Simulation summary

Formula & Space group & Functional & Unscreened plasma energy of free electrons [eV] & Least unscreened plasma energy over polarisations [eV] & Lowest plasmon [eV] & Sunlight absorbed by an opaque piece [%] & Daylight through a 10 nm film [%] & Width of hyperbolic range [eV] \\
\hline
Hf$_3$Zr$_2$As$_2$ & C2/m, no. 12 & DFT (r2SCAN) & 2.86 & 2.41 & 18.55 & 45 & 24 & 0.00 \\
MgAuAl$_4$Ge$_2$ & R$\bar{3}$m, no. 166 & DFT (r2SCAN) & 3.85 & 3.23 & 15.84 & 53 & 24 & 0.00 \\